Simulation summary

formula  space group  system  functional  result
Ti4Mn4N (titanium manganese nitride)  #166  double counting: fixed, bands: r2scan, kelvin: 600  r²SCAN+DMFT at 600 K with a fixed double counting  smaller of the magnetic-ion shares of the valence and conduction band edge states in DMFT, taken as 0 when no gap exists or a wide band sets it 0.00 %
Fe3CoAl4  P4/mmm  j: 0.65, double counting: fixed, bands: pbesol, kelvin: 600  PBEsol+DMFT at 600 K with J = 0.65 eV and a fixed double counting  smaller of the magnetic-ion shares of the valence and conduction band edge states in DMFT, taken as 0 when no gap exists or a wide band sets it 0.00 %
Sc2PdGe (scandium palladium germanide)  #11  -  PBEsol+DMFT at 600 K with a fixed double counting  smaller of the magnetic-ion shares of the valence and conduction band edge states in DMFT, taken as 0 when no gap exists or a wide band sets it 0.00 %
Zr-Co-Ni compound Zr3Co5Ni16  #215  double counting: fixed, bands: r2scan, kelvin: 600  r²SCAN+DMFT at 600 K with a fixed double counting  smaller of the magnetic-ion shares of the valence and conduction band edge states in DMFT, taken as 0 when no gap exists or a wide band sets it 0.00 %; average long-lived magnetic moment of the Co atoms from DMFT 1.34 μ_B
Hf-Ti-Fe-Ga compound HfTiFe3Ga  #160  j: 0.41, double counting: fixed, bands: r2scan, kelvin: 600  r²SCAN+DMFT at 600 K with J = 0.41 eV and a fixed double counting  smaller of the magnetic-ion shares of the valence and conduction band edge states in DMFT, taken as 0 when no gap exists or a wide band sets it 0.00 %
B2 FeCo  Pm-3m  double counting: fixed, bands: pbesol, kelvin: 600  PBEsol+DMFT at 600 K with a fixed double counting  smaller of the magnetic-ion shares of the valence and conduction band edge states in DMFT, taken as 0 when no gap exists or a wide band sets it 0.00 %